{"formula": "Rb6TeSe2", "sg": "Immm", "xc": "PBEsol", "mean distance from Te to its 8 nearest neighbours [Å]": 3.600}